First-principles data

Mn5Se8 [P-3m1, trigonal] | DFT-r2SCAN | volume 21.7 Å³/atom
Ni2AuZn [P4/mmm], at 5 GPa | DFT-PBEsol | lattice constant a 3.726 Å | lattice constant c 3.554 Å | density 12.78 g/cm³ | mean distance to the nearest neighbour 2.575 Å | shortest distance from Ni to its first shell of neighbours 2.575 Å | longest distance from Ni to its first shell of neighbours 2.635 Å
K4Mg3Cl10 [I4/mmm, tetragonal] | r2SCAN + SOC | valence spin splitting 0.00 meV | valence spin splitting coefficient α 0.00 eV Å | conduction spin splitting 0.00 meV | conduction spin splitting coefficient α 0.00 eV Å
YCu4As2 [P42/mnm, tetragonal] | DFT-r2SCAN | formation energy -0.48 eV/atom